At the r2SCAN+rVV10 and r2SCAN level, Ba$_4$AsPO (space group #63) shows an average electronic contribution to the dielectric constant of 7.49. At the DFT (r2SCAN) level, Ca$_3$Sc$_2$Ge$_3$O$_{12}$ (space group #230) shows an average electronic contribution to the dielectric constant of 3.54.